Computed values

formula	space group	method	result
SnIn	Fddd	HSE06	unit cell volume 432.1 Å³; number of formula units Z 8; volume per atom 27.01 Å³
Cr4AlGeC2	P-6m2	r²SCAN	unit cell volume 87.61 Å³; number of formula units Z 1
W$_3$MoBa$_6$O$_{18}$	R3	PET-OMAD-S (machine-learned potential)	unit cell volume (hexagonal axes) 1222 Å³; number of formula units Z 3
SnY$_2$C	R$\bar{3}$m	PBEsol	unit cell volume (hexagonal axes, 12 atoms) 261.3 Å³
rock salt RbH	Fm$\bar{3}$m	PET-OMAD-S (machine-learned potential)	unit cell volume (8 atoms) 208.9 Å³
ZnScPO	R$\bar{3}$m	LDA	unit cell volume (hexagonal axes, Z = 6) 335.3 Å³; volume per atom 13.97 Å³
Fe$_3$Si	Fm$\bar{3}$m	r²SCAN0	unit cell volume 198.2 Å³; number of formula units Z 4
BeScSi	P$\bar{6}$m2	r²SCAN	unit cell volume (Z = 1) 45.30 Å³
In$_2$Ir$_3$Zr$_2$	R$\bar{3}$m	SevenNet-l3i5 (machine-learned potential)	unit cell volume (hexagonal axes, Z = 3) 413.1 Å³
Al$_3$In	P$\bar{6}$m2	r²SCAN	unit cell volume 74.54 Å³; number of formula units Z 1
CoPt$_3$Si$_4$	Pm	PET-OMat-S (machine-learned potential)	unit cell volume 115.0 Å³; number of atoms in the cell 8; volume per atom 14.38 Å³
Nb$_2$BeN$_4$	I$\bar{4}$	r²SCAN	unit cell volume (Z = 2) 181.6 Å³
RhZrSc$_4$	P4/mmm	TM	unit cell volume (Z = 1) 130.0 Å³; volume per atom 21.67 Å³
NiMo$_5$P$_2$	Ima2	r²SCAN+rVV10	unit cell volume 438.7 Å³; number of atoms in the cell 32
Fe2Co2Ni	R3m	MACE-MPA-0 (machine-learned potential)	unit cell volume (hexagonal axes) 172.4 Å³; number of atoms in the cell 15
merenskyite (PdTe$_2$)	-	SCAN	unit cell volume (3 atoms) 71.70 Å³
Sn$_2$Ge$_9$C	P3m1	HSE06	unit cell volume (Z = 1) 276.3 Å³
InAuY	P$\bar{6}$2m	AM05	unit cell volume 199.5 Å³; number of formula units Z 3
Nb$_2$TaC$_3$	Amm2	PBE	unit cell volume (Z = 2) 139.5 Å³
Bi$_2$SrO$_4$	R$\bar{3}$m	LDA	unit cell volume (hexagonal axes, 21 atoms) 390.5 Å³
MgZrZn2	Fm-3m	PBEsol	unit cell volume 273.7 Å³; number of atoms in the cell 16
Cr$_7$Se$_9$Cl$_3$	P1	r²SCAN	unit cell volume 411.7 Å³; number of atoms in the cell 19
AlPt$_2$Ti	Fm$\bar{3}$m	PET-OMat-S (machine-learned potential)	unit cell volume 247.0 Å³; number of formula units Z 4
LaCrO3	Pnma	r²SCAN+U	unit cell volume (Z = 4) 236.0 Å³
Zn$_5$IrLa$_2$	Cmcm	r²SCAN	unit cell volume 639.4 Å³; number of formula units Z 4; volume per atom 19.98 Å³
SrCaI2Br2	P-1	SevenNet-0 (machine-learned potential)	unit cell volume 447.8 Å³; number of atoms in the cell 12
vacancy-ordered double perovskite HfCs$_2$Cl$_6$	-	r²SCAN	unit cell volume (36 atoms) 1155 Å³; volume per atom 32.07 Å³
V$_2$Ti$_2$CN$_3$	Cmmm	MACE-MPA-0 (machine-learned potential)	unit cell volume 146.2 Å³; number of atoms in the cell 16
Sc$_2$InN$_3$	P$\bar{3}$m1	PBE	unit cell volume 72.21 Å³; number of formula units Z 1
1T-Gd$_2$CBr$_2$	-	r²SCAN+rVV10	unit cell volume (5 atoms) 122.0 Å³
Ga$_2$ZnCa	R$\bar{3}$m	HSE06	unit cell volume (hexagonal axes, Z = 3) 259.1 Å³; volume per atom 21.59 Å³
Al$_2$PBr	P$\bar{6}$m2	LDA	unit cell volume 192.5 Å³; number of atoms in the cell 8